Compound; Space group; Theory; RI at 589 nm (vibration direction 33° from b); Refractive index at 589 nm for light polarized at 51° to a; Refractive index n for 589 nm light polarised at 14° to the c axis
C7H7Cl2CuNO; P-1; r2SCAN+rVV10 shifted to the HSE06 gap; 1.65; 1.94; 2.00